Simulation summary

crystal & symmetry & method & result \\
\hline
Sc5Hf2Ta3Os10 & I4/mmm & r2SCAN & conventional cell volume 652.8 Å³; number of atoms in the cell 40 \\
A15 Nb3Ir & - & AM05 & conventional cell volume 132.9 Å³; number of formula units Z 2; volume per atom 16.61 Å³ \\
Y2Zn3Si & Pmc21 & r2SCAN & conventional cell volume (12 atoms) 233.9 Å³; volume per atom 19.49 Å³ \\
AgSnBr3 & #8 & r2SCAN+rVV10 & conventional cell volume 301.3 Å³; number of atoms in the cell 10; volume per atom 30.13 Å³ \\
Ag8V7TcF48 & P-1 & r2SCAN & conventional cell volume 896.0 Å³; number of formula units Z 1 \\
Hf4SnGe & #124 & PBEsol & conventional cell volume (12 atoms) 242.1 Å³ \\
TlBaSe2 & #121 & r2SCAN+rVV10 & conventional cell volume 478.6 Å³; number of atoms in the cell 16 \\
Ir4SiGe & Pmn21 & HISS & conventional cell volume (12 atoms) 161.9 Å³ \\
YAlN2 & P3m1 & PBEsol & conventional cell volume (Z = 1) 56.39 Å³ \\
K2LiCuTe2 & #115 & r2SCAN+rVV10 & conventional cell volume 165.4 Å³; number of formula units Z 1 \\
RbPN2 & #227 & HSE06 & conventional cell volume 415.3 Å³; number of atoms in the cell 32; volume per atom 12.98 Å³ \\
Li2NiGe & #216 & PBEsol & conventional cell volume 190.1 Å³; number of formula units Z 4 \\
Na4RuPtSb4 & C2/m & MACE-MPA-0 (machine-learned potential) & conventional cell volume (Z = 2) 515.6 Å³ \\
ScAlN2 & #156 & OFR2 & conventional cell volume 49.32 Å³; number of atoms in the cell 4 \\
Tm2Si2O7 & P-1 & r2SCAN & conventional cell volume 506.4 Å³; number of atoms in the cell 44 \\
Mg4Mn5Te3O18 & C2/c & r2SCAN+U & conventional cell volume 1428 Å³; number of formula units Z 4 \\
Sc4Al3Ru & #229 & optB86b-vdW & conventional cell volume 291.9 Å³; number of formula units Z 2 \\
Y2HfCu6 & #191 & PBEsol & conventional cell volume (Z = 1) 148.0 Å³; volume per atom 16.45 Å³ \\
Li9Al4Sn5 & #164 & r2SCAN & conventional cell volume (18 atoms) 347.2 Å³; volume per atom 19.29 Å³ \\
CsBeAs & C2/m & vdW-DF3-opt1 & conventional cell volume 334.5 Å³; number of atoms in the cell 12 \\
SrYF5 & #71 & r2SCAN & conventional cell volume (Z = 2) 276.5 Å³; volume per atom 19.75 Å³ \\
Ti2GeSi3 & #59 & r2SCAN & conventional cell volume (12 atoms) 175.8 Å³; volume per atom 14.65 Å³ \\
Hf2SnSiO8 & #119 & PBE & conventional cell volume 294.5 Å³; number of atoms in the cell 24 \\
ICl (iodine chloride) & #14 & PET-OMat (a learned potential that was trained on PBE), at its own relaxed structure and not DFT's & conventional cell volume 749.9 Å³; number of formula units Z 8; volume per atom 46.87 Å³ \\